Computed values

* AlRu₅Zr₄ (space group P4/mmm, No. 123): r²SCAN mean ε2 over 800–2500 nm (interband only, no Drude term) 22
* AgPt₅Ca₆ (space group Cmmm, No. 65): r²SCAN mean ε2 over 800–2500 nm (interband only, no Drude term) 40
* Mo₂NbTa (space group P4/mmm, No. 123): r²SCAN mean ε2 over 800–2500 nm (interband only, no Drude term) 30
* SnZnAg₅ (space group P4/mmm, No. 123): r²SCAN mean ε2 over 800–2500 nm (interband only, no Drude term) 27
* GaTaTi₂C₂ (space group P6₃/mmc, No. 194): r²SCAN mean ε2 over 800–2500 nm (interband only, no Drude term) 34
* Ta2Rh5Al (space group Pbam): r²SCAN mean ε2 over 800–2500 nm (interband only, no Drude term) 33
* Ba2MgGa3Sn4 (space group P-4m2): r²SCAN mean ε2 over 800–2500 nm (interband only, no Drude term) 22
* CuLuSb₂ (space group P4/nmm, No. 129): r²SCAN mean ε2 over 800–2500 nm (interband only, no Drude term) 17
* Rh4SnGe3 (space group Pm): r²SCAN mean ε2 over 800–2500 nm (interband only, no Drude term) 14
* Al₉Co₂La (space group P6/mmm, No. 191): r²SCAN mean ε2 over 800–2500 nm (interband only, no Drude term) 34
* SnPd₆Sr₂P (space group R-3m, No. 166): r²SCAN mean ε2 over 800–2500 nm (interband only, no Drude term) 26
* Zn₂Au₈Cu (space group C2/m, No. 12): r²SCAN mean ε2 over 800–2500 nm (interband only, no Drude term) 30
* ZnPd₅Mg₂ (space group Pbam, No. 55): r²SCAN mean ε2 over 800–2500 nm (interband only, no Drude term) 39
* PtTi (space group Pnma, No. 62): r²SCAN mean ε2 over 800–2500 nm (interband only, no Drude term) 29
* Mg₂CaSi₂ (space group I4/mmm, No. 139): r²SCAN mean ε2 over 800–2500 nm (interband only, no Drude term) 6.3
* Ga₃La₂Ge (space group P-6m2, No. 187): r²SCAN mean ε2 over 800–2500 nm (interband only, no Drude term) 17